First-principles data

Crystal  Symmetry  Functional  Cell volume (Z = 4) [Å³]
CuHfInSe$_3$  Cmcm, No. 63  PET-OMAD-S (machine-learned potential)  528.0